According to HSE06, Ag2MgSiS4 (space group Pc) (window: 150 450) has a dominant Raman peak position (HSE06, 150–450 cm⁻¹ window) of 403 cm-1, a Raman scattering efficiency of the strongest peak in the 150–450 cm⁻¹ range (HSE06) of 213.3 10⁻⁹ per cm and steradian, a total Raman dS/dΩ (HSE06, non-LO modes, 150–450 cm⁻¹) of 707.7 10⁻⁹ per cm and steradian, an integrated intensity of the strongest Raman peak between 150 and 450 cm⁻¹ relative to the whole spectrum (HSE06) of 24 % and a maximum phonon frequency ω_max at Γ (HSE06, no NAC) of 527 cm-1.